Formula & Space group & Functional & Result \\
\hline
BrCl3CrO & P1 & rev-vdW-DF2 & cell volume (12 atoms) 254.8 Å³; volume per atom 21.23 Å³ \\
FeRu3V & P-1 & r2SCAN & cell volume 131.5 Å³; number of atoms in the cell 10 \\